Calculated properties

We ran r2SCAN+U on LiNbO3-type gallium ferrite in R3c and found that its cell volume (hexagonal axes, Z = 6) is 297.6 Å³ and its volume per atom is 9.920 Å³.